{"compound": "K2LiCrH6", "space_group": "#164", "method": "r2SCAN shifted to the HSE06 gap", "refractive index at 589 nm (across c)": 1.67, "refractive index at 589 nm (along c)": 1.73}
{"compound": "TiRhPdCu", "space_group": "#216", "method": "r2SCAN", "interband ε2 (3 eV)": 34, "interband ε2 (5 eV)": 8.9}
{"compound": "MgGa2SiN4", "space_group": "#121", "system": "vacant nitrogen site (VN)", "method": "r2SCAN with HSE06 band edges", "transition level above valence band (0/-1) [eV]": 3.79, "transition level below conduction band (0/-1) [eV]": 0.40}
{"compound": "MgTa3B8", "space_group": "#191", "method": "r2SCAN", "states at Fermi level with spin-orbit coupling [per eV per atom]": 0.24, "cohesive energy with spin-orbit coupling [eV/atom]": 6.75}
{"compound": "Fe4Pt5Cu", "space_group": "#123", "method": "r2SCAN + SOC", "orbital moments (spins along c, Cu) [μB]": -0.001}
{"compound": "ScNbSi", "space_group": "#62", "method": "r2SCAN", "shear modulus [GPa]": 61, "Young's modulus [GPa]": 157}
{"compound": "AgCd2InSe4", "space_group": "I-42m", "system": "Sn on In's site", "method": "r2SCAN+rVV10 with HSE06 band edges", "transition level above valence band (+1/0) [eV]": 1.18, "transition level below conduction band (+1/0) [eV]": 0.01}
{"compound": "rhombohedral AlF3(01-12)/cubic InSb(110)", "method": "r2SCAN+rVV10 with HSE06 band edges", "valence offset (film less substrate) [eV]": -7.99}
{"compound": "tantalum(V) nitride", "space_group": "#63", "system": "nitrogen self-interstitial (N_{i}), in equilibrium with the host's decomposition products", "method": "r2SCAN with HSE06 band edges", "formation energy with Fermi level in mid gap [eV]": 3.07}
{"compound": "ScHf2Pd9", "space_group": "#123", "method": "r2SCAN", "absorption of a small sphere in water (400 to 700 nm) [μm²/μm³]": 6.3, "absorption of a small sphere in water (700 to 1350 nm) [μm²/μm³]": 1.1}
{"compound": "KAgMgCl4", "space_group": "#11", "method": "r2SCAN + SOC", "r2SCAN gap with the coupling [eV]": 3.81}
{"compound": "TlUOsO6", "space_group": "#74", "method": "r2SCAN", "mean field temperature [K]": 689, "Curie Weiss temperature [K]": -540, "magnon bandwidth [meV]": 174, "fastest magnon speed [km/s]": 98}
{"compound": "Hg3Pb4S3Se4", "space_group": "#160", "method": "PBEsol", "density [g/cm³]": 8.841, "mean distance to the nearest neighbour [Å]": 2.883, "lattice constant a [Å]": 4.140, "lattice constant c [Å]": 69.96, "mean distance from the Hg site to its 6 nearest neighbours [Å]": 2.816}
{"compound": "SrInGe", "space_group": "P63/mmc", "method": "r2SCAN", "permittivity at 633 nm (ε1)": 9.7, "permittivity at 633 nm (ε2)": 16}
{"compound": "CoNi", "space_group": "#51", "system": "under 10 GPa", "method": "PBEsol", "orbital moment of the most magnetic element [μB]": 0.065}
{"compound": "Cr2MnFeN", "space_group": "#123", "method": "r2SCAN", "electrons per atom (filled shells, N 2p)": 4.2, "band centre from the Fermi level (filled shells, N 2p) [eV]": -6.77}